| formula | symmetry | system | theory | remark | result |
|---|---|---|---|---|---|
| ordered Rb0.5Li0.5LaSe2 | Cmcm, orthorhombic | 300 K | r2SCAN+rVV10 | - | phonon thermal conductivity along the a axis 2.5 W m⁻¹ K⁻¹; b-axis lattice thermal conductivity 1.4 W m⁻¹ K⁻¹; c-axis lattice thermal conductivity 1.5 W m⁻¹ K⁻¹ |
| Cs8O19Ta6 | I4/m, tetragonal | 300 K | DFT (r2SCAN) | - | phonon thermal conductivity along the a axis 0.51 W m⁻¹ K⁻¹; b-axis lattice thermal conductivity 0.51 W m⁻¹ K⁻¹; c-axis lattice thermal conductivity 0.50 W m⁻¹ K⁻¹ |
| BiAlSeCl4 | I-4 | at 300 K | r2SCAN+rVV10 | - | phonon thermal conductivity along the a axis 0.32 W m⁻¹ K⁻¹; b-axis lattice thermal conductivity 0.32 W m⁻¹ K⁻¹; c-axis lattice thermal conductivity 0.27 W m⁻¹ K⁻¹ |
| La3CoInS7 | P63 | at 300 K | DFT (r2SCAN) | - | phonon thermal conductivity along the a axis 0.87 W m⁻¹ K⁻¹; b-axis lattice thermal conductivity 0.87 W m⁻¹ K⁻¹; c-axis lattice thermal conductivity 1.4 W m⁻¹ K⁻¹ |
| InCrVF6 | P312 | at 300 K | r2SCAN+U | - | phonon thermal conductivity along the a axis 1.8 W m⁻¹ K⁻¹; b-axis lattice thermal conductivity 1.8 W m⁻¹ K⁻¹; c-axis lattice thermal conductivity 0.54 W m⁻¹ K⁻¹ |
| Ga2GeO4 | Ama2, orthorhombic | 600 K | DFT (r2SCAN) | - | lattice thermal conductivity (k_L) 2.1 W m⁻¹ K⁻¹; phonon thermal conductivity of the isotopically pure crystal 2.1 W m⁻¹ K⁻¹; lattice thermal conductivity at a crystallite size of 100 nm 1.7 W m⁻¹ K⁻¹; thermal diffusivity α (lattice only) 0.80 mm²/s; volumetric specific heat at constant volume 2.60 MJ/(m³ K); heat-capacity-weighted anharmonic phonon linewidth as a percentage of frequency 6.5 |
| AlInSe3 | Cmc2_1, orthorhombic | 300 K | r2SCAN+rVV10 | - | phonon thermal conductivity along the a axis 4.1 W m⁻¹ K⁻¹; b-axis lattice thermal conductivity 0.87 W m⁻¹ K⁻¹; c-axis lattice thermal conductivity 3.8 W m⁻¹ K⁻¹ |
| Li2MgSi | P-43m, cubic | 300 K | DFT (r2SCAN) | - | lattice thermal conductivity (k_L) 3.5 W m⁻¹ K⁻¹; phonon thermal conductivity of the isotopically pure crystal 3.5 W m⁻¹ K⁻¹; lattice thermal conductivity at a crystallite size of 100 nm 3.0 W m⁻¹ K⁻¹; thermal diffusivity α (lattice only) 1.6 mm²/s; volumetric specific heat at constant volume 2.25 MJ/(m³ K); heat-capacity-weighted anharmonic phonon linewidth as a percentage of frequency 4.2 |
| ordered TiGe0.125Si0.875 | P-1, triclinic | 600 K | DFT (r2SCAN) | metallic, and in good metals electrons carry most of the heat; the lattice part leaves out scattering by electrons, so may be too high | lattice thermal conductivity (k_L) 7.9 W m⁻¹ K⁻¹; phonon thermal conductivity of the isotopically pure crystal 8.1 W m⁻¹ K⁻¹; lattice thermal conductivity at a crystallite size of 100 nm 5.6 W m⁻¹ K⁻¹; thermal diffusivity α (lattice only) 3.0 mm²/s; volumetric specific heat at constant volume 2.67 MJ/(m³ K); heat-capacity-weighted anharmonic phonon linewidth as a percentage of frequency 0.95 |
| BeSe2Zn | Pmn2_1, orthorhombic | 600 K | DFT (r2SCAN) | - | phonon thermal conductivity along the a axis 9.3 W m⁻¹ K⁻¹; b-axis lattice thermal conductivity 7.1 W m⁻¹ K⁻¹; c-axis lattice thermal conductivity 7.3 W m⁻¹ K⁻¹ |
| δ-S3Y2 | P2_1/m, monoclinic | 300 K | DFT (r2SCAN) | - | lattice thermal conductivity (k_L) 3.0 W m⁻¹ K⁻¹; phonon thermal conductivity of the isotopically pure crystal 3.0 W m⁻¹ K⁻¹; lattice thermal conductivity at a crystallite size of 100 nm 2.0 W m⁻¹ K⁻¹; thermal diffusivity α (lattice only) 1.9 mm²/s; volumetric specific heat at constant volume 1.59 MJ/(m³ K); heat-capacity-weighted anharmonic phonon linewidth as a percentage of frequency 1.8 |
| N2NbY | P6_3/mmc, hexagonal | 600 K | DFT (r2SCAN) | - | lattice thermal conductivity (k_L) 34 W m⁻¹ K⁻¹; phonon thermal conductivity of the isotopically pure crystal 34 W m⁻¹ K⁻¹; lattice thermal conductivity at a crystallite size of 100 nm 20 W m⁻¹ K⁻¹; thermal diffusivity α (lattice only) 11 mm²/s; volumetric specific heat at constant volume 3.15 MJ/(m³ K); heat-capacity-weighted anharmonic phonon linewidth as a percentage of frequency 0.70 |
| Rb2Ni(H2P2O7)2·2H2O | P-1, triclinic | 300 K | r2SCAN+U | - | b-axis lattice thermal conductivity 1.0 W m⁻¹ K⁻¹ |
| Ag2GeNiS4 | P1, triclinic | 300 K | DFT (r2SCAN) | - | lattice thermal conductivity (k_L) 0.67 W m⁻¹ K⁻¹; phonon thermal conductivity of the isotopically pure crystal 0.67 W m⁻¹ K⁻¹; lattice thermal conductivity at a crystallite size of 100 nm 0.58 W m⁻¹ K⁻¹; thermal diffusivity α (lattice only) 0.37 mm²/s; volumetric specific heat at constant volume 1.82 MJ/(m³ K); heat-capacity-weighted anharmonic phonon linewidth as a percentage of frequency 5.4 |
| AlBMg2O5 | Pbam, orthorhombic | 600 K | DFT (r2SCAN) | - | phonon thermal conductivity along the a axis 8.2 W m⁻¹ K⁻¹; b-axis lattice thermal conductivity 6.2 W m⁻¹ K⁻¹; c-axis lattice thermal conductivity 14 W m⁻¹ K⁻¹ |
| β-As2O6Zn3 | - | 300 K | DFT (r2SCAN) | - | phonon thermal conductivity along the a axis 1.4 W m⁻¹ K⁻¹; b-axis lattice thermal conductivity 2.4 W m⁻¹ K⁻¹; c-axis lattice thermal conductivity 1.2 W m⁻¹ K⁻¹ |